Ba8AuSn2 (C2/m) by r2SCAN => electron occupation of the 5p subshell per barium atom 6.0, Ba 5p-band center vs. E_F (occupied states) -14.60 eV, electron occupation of the 5d subshell per gold atom 9.8, Au 5d-band center vs. E_F (occupied states) -4.37 eV, electron occupation of the 5s subshell per tin atom 1.8, Sn 5s-band center vs. E_F (occupied states) -6.75 eV
a-In-Ga-Zn-O (cation ratio In:Ga:Zn = 74:14:12) by r2SCAN+rVV10 (remark: a learned potential made the glass) => mass density ρ_m 6.549 g/cm³, E 105.126 GPa, average cation coordination number 5.268, average bond length 2.113 Å, energy of formation ΔE_f -1.779 eV atom⁻¹